DFT results

r2SCAN+rVV10 gives orthorhombic PrIn₂Cl₅ (Pnma) a stiffness coefficient c44 of 16.7 GPa, a stiffness coefficient c55 of 6.9 GPa and a stiffness coefficient c66 of 14.6 GPa.

r2SCAN+rVV10 predicts that monoclinic CrNbSe₄ (P2/m) has a stiffness coefficient c44 of 8.9 GPa, a stiffness coefficient c55 of 5.7 GPa, a stiffness coefficient c66 of 43.0 GPa, a stiffness coefficient c15 of 0.6 GPa, a stiffness coefficient c25 of -0.4 GPa and a stiffness coefficient c35 of 0.1 GPa.

DFT-r2SCAN predicts that orthorhombic Ti₃AuAl₂ (Cmmm) has a stiffness coefficient c44 of 103 GPa, a stiffness coefficient c55 of 102 GPa and a stiffness coefficient c66 of 98.7 GPa.

DFT-r2SCAN predicts that monoclinic Au₂Zn₅ (C2/c) has a stiffness coefficient c46 of 3.2 GPa.

DFT-r2SCAN predicts that Y2Ir2In3 (C2/m) has a stiffness coefficient c44 of 60.9 GPa, a stiffness coefficient c55 of 52.4 GPa, a stiffness coefficient c66 of 37.8 GPa, a stiffness coefficient c15 of 0.6 GPa, a stiffness coefficient c25 of -2.3 GPa and a stiffness coefficient c35 of 19.5 GPa.

r2SCAN+rVV10 and r2SCAN gives GaAlTe2 (P-6m2) a stiffness coefficient c11 of 78.8 GPa, a stiffness coefficient c12 of 21.1 GPa, a stiffness coefficient c13 of 9.0 GPa, a stiffness coefficient c33 of 27.6 GPa and a stiffness coefficient c44 of 8.8 GPa.

r2SCAN+rVV10 predicts that monoclinic HfTa₂Se₄S₂ (Pm) has a stiffness coefficient c11 of 164 GPa, a stiffness coefficient c12 of 55.5 GPa, a stiffness coefficient c13 of 7.9 GPa, a stiffness coefficient c22 of 167 GPa, a stiffness coefficient c23 of 7.6 GPa and a stiffness coefficient c33 of 43.0 GPa.

DFT-r2SCAN gives rhombohedral Y₆CrO₁₂ (R3̄) a stiffness coefficient c15 of 11.2 GPa.

DFT-r2SCAN predicts that perovskite SrHfS3 (Pnma) has a stiffness coefficient c44 of 35.9 GPa, a stiffness coefficient c55 of 50.5 GPa and a stiffness coefficient c66 of 48.3 GPa.

DFT-r2SCAN gives monoclinic Sr₃IrC₄ (C2/m) a stiffness coefficient c44 of 27.6 GPa, a stiffness coefficient c55 of 41.1 GPa, a stiffness coefficient c66 of 15.1 GPa, a stiffness coefficient c15 of -33.3 GPa, a stiffness coefficient c25 of 11.5 GPa and a stiffness coefficient c35 of 16.7 GPa.

DFT-r2SCAN gives orthorhombic NdMgNi₄H₄ (Pmn2₁) a stiffness coefficient c11 of 204 GPa, a stiffness coefficient c12 of 73.8 GPa, a stiffness coefficient c13 of 83.5 GPa, a stiffness coefficient c22 of 178 GPa, a stiffness coefficient c23 of 99.4 GPa and a stiffness coefficient c33 of 175 GPa.

DFT-r2SCAN predicts that tetragonal Na₄ThW₄O₁₆ (I4₁/a) has a stiffness coefficient c16 of -5.0 GPa.

DFT-r2SCAN predicts that tetragonal Ca₂PdAu₃Al₄ (P4̄m2) has a stiffness coefficient c11 of 123 GPa, a stiffness coefficient c12 of 50.8 GPa, a stiffness coefficient c13 of 88.5 GPa, a stiffness coefficient c33 of 118 GPa, a stiffness coefficient c44 of 31.9 GPa and a stiffness coefficient c66 of 23.6 GPa.

DFT-r2SCAN gives monoclinic Ca₈Ag₂Ga (C2/m) a stiffness coefficient c44 of 12.8 GPa, a stiffness coefficient c55 of 7.4 GPa, a stiffness coefficient c66 of 11.2 GPa, a stiffness coefficient c15 of -5.4 GPa, a stiffness coefficient c25 of -0.7 GPa and a stiffness coefficient c35 of -0.2 GPa.

r2SCAN+rVV10 gives NaLiPo (P4/nmm) a stiffness coefficient c11 of 49.0 GPa, a stiffness coefficient c12 of 5.9 GPa, a stiffness coefficient c13 of 14.3 GPa, a stiffness coefficient c33 of 38.0 GPa, a stiffness coefficient c44 of 13.2 GPa and a stiffness coefficient c66 of 11.5 GPa.

DFT-r2SCAN predicts that tetragonal AuSn₅P₄ (I4/mmm) has a stiffness coefficient c11 of 133 GPa, a stiffness coefficient c12 of 72.0 GPa, a stiffness coefficient c13 of 34.7 GPa, a stiffness coefficient c33 of 160 GPa, a stiffness coefficient c44 of 23.5 GPa and a stiffness coefficient c66 of 64.6 GPa.

DFT-r2SCAN gives monoclinic MgFe₂Pd₈ (C2/m) a stiffness coefficient c11 of 253 GPa, a stiffness coefficient c12 of 141 GPa, a stiffness coefficient c13 of 98.9 GPa, a stiffness coefficient c22 of 203 GPa, a stiffness coefficient c23 of 137 GPa and a stiffness coefficient c33 of 244 GPa.

DFT-r2SCAN predicts that full-Heusler Fe₂TaGa has a stiffness coefficient c11 of 251 GPa, a stiffness coefficient c12 of 115 GPa and a stiffness coefficient c44 of 127 GPa.

DFT-r2SCAN gives Ti8Co3Ag (P4/mmm) a stiffness coefficient c11 of 248 GPa, a stiffness coefficient c12 of 61.2 GPa, a stiffness coefficient c13 of 99.2 GPa, a stiffness coefficient c33 of 187 GPa, a stiffness coefficient c44 of 84.0 GPa and a stiffness coefficient c66 of 59.5 GPa.

r2SCAN+rVV10 predicts that triclinic C₁₈H₂₂CuN₄O₈S₂ (P1̄) has a stiffness coefficient c11 of 38.8 GPa, a stiffness coefficient c12 of 13.6 GPa, a stiffness coefficient c13 of 23.7 GPa, a stiffness coefficient c22 of 29.5 GPa, a stiffness coefficient c23 of 12.1 GPa and a stiffness coefficient c33 of 29.0 GPa.

DFT-r2SCAN predicts that LaCu2Zn3 (P6/mmm) has a stiffness coefficient c11 of 142 GPa, a stiffness coefficient c12 of 64.2 GPa, a stiffness coefficient c13 of 66.9 GPa, a stiffness coefficient c33 of 160 GPa and a stiffness coefficient c44 of 50.1 GPa.

DFT-r2SCAN predicts that monoclinic Al₄SiO₈ (C2/m) has a stiffness coefficient c46 of 0.8 GPa.

r2SCAN+rVV10 and HSE06 gives Mg4MnSe5 (Cm) a stiffness coefficient c46 of 5.8 GPa.

DFT-r2SCAN predicts that orthorhombic EuMgPd (Pnma) has a stiffness coefficient c44 of 31.4 GPa, a stiffness coefficient c55 of 21.9 GPa and a stiffness coefficient c66 of 27.3 GPa.